Simulation summary

Formula; Space group; Theory; Result
AgGaGeSiP4; I-4; r2SCAN; cell volume V (16 atoms) 321.1 Å³
Ti4C2AsP; P-6m2; PET-OMAD-S (machine-learned potential); "cell volume V (8 atoms) 100.4 Å³; volume per atom 12.55 Å³"
HfIr; Pmma; r2SCAN; "cell volume V (4 atoms) 69.64 Å³; volume per atom 17.41 Å³"
BeInAlS4; I-4; r2SCAN; "cell volume V (14 atoms) 293.6 Å³; volume per atom 20.97 Å³"